First-principles data

compound; symmetry; case; method; remark; result; observed
Pb4IF7; Cmcm; -; r²SCAN; -; "gap slope with pressure 96.1 meV/GPa; calculated gap slope with log volume -3.99 eV; hydrostatic bulk modulus 41.5 GPa"; -
Ge (111) with an YNi3 overlayer; -; -; r2SCAN with HSE06 band edges; this method failed its lab check; "electron barrier 0.31 eV; hole barrier 0.35 eV"; -
amorphous SiAlON (39.7 at.% Si, 2.5 at.% Al, 6.9 at.% O and 50.8 at.% N); -; -; r²SCAN; a learned potential made the glass; static dielectric constant 7.684; -
tellurium; Pnnm; -; r2SCAN+rVV10; -; formation energy 0.1 eV per atom; Te (amorphous): formation enthalpy 2.7 kcal/mol, or 0.117 eV/atom (298 K)
ScPSe2S2; P-1; holes; HSE06 with spin–orbit coupling; -; "Seebeck coefficient at 300 K (doping 1e+18 per cm³) 631 μV/K; Seebeck coefficient at 300 K (doping 1e+19 per cm³) 433 μV/K; Seebeck coefficient at 300 K (doping 1e+20 per cm³) 239 μV/K; Seebeck coefficient at 300 K (doping 1e+21 per cm³) 80 μV/K"; -
InxGa1−xAs (x = 0.6875)/In0.9375Al0.0625As0.3125P0.6875 heterostructure on InP(001); -; -; HSE06 with spin–orbit coupling; -; "electron barrier from the first layer into the second 0.345 eV; hole barrier from the first layer into the second 0.327 eV; calculated first layer's gap 0.477 eV; calculated second layer's gap 1.149 eV"; -
film of hexagonal WC (10-10) on cubic CdTe (100); -; -; r2SCAN+rVV10 with HSE06 band edges; this method failed a lab check: a barrier's change between two metals on one substrate; "electron barrier 0.35 eV; hole barrier 0.94 eV"; -
zinc aluminum sulfide (Zn2Al2S5); P21; -; r²SCAN; without LO-TO splitting; highest zone-center phonon 478 cm⁻¹; -
intermetallic Cu4Zn3Al; I4/mmm; -; r²SCAN; -; "states at the Fermi level per eV per atom of its element (Cu 3d) 0.060; states at the Fermi level per eV per atom of its element (Zn 3d) 0.007; states at the Fermi level per eV per atom of its element (Al 3p) 0.33"; -
Ba5Nb2Ta2O15; P-3m1; substitutionally disordered alloy; r²SCAN; -; "mean nearest neighbour distances (Nb–O) 1.96 Å; mean nearest neighbour distances (Ta–O) 1.96 Å"; -
copper hydrogen phosphate; R-3; -; r²SCAN; -; "mean on site force constant (Cu) 213 N/m; mean on site force constant (H) 240 N/m; mean on site force constant (P) 994 N/m; mean on site force constant (O) 388 N/m"; -
Cd2Be2SSe3; Amm2; -; r²SCAN; -; calculated band gap 2.0 eV; -
PbGeTe4; I422; (001) biaxial strain, ε = +0.5%; OFR2; -; volume 30 Å³ per atom; -
titanium vanadium silicide (Ti4VSi3); P-31m; (11-22) slab, slab: large; BEEF-vdW, on RPBE's structures; -; adsorption energy of S by BEEF-vdW -3.97 eV; -
rubidium lithium vanadium fluoride (Rb3Li2VF9); C2/m; -; r2SCAN+U; -; hole mass (along a) 36 m_e; -
intermetallic Y6IrHg5; Immm; -; r²SCAN; -; formation energy -0.6 eV per atom; -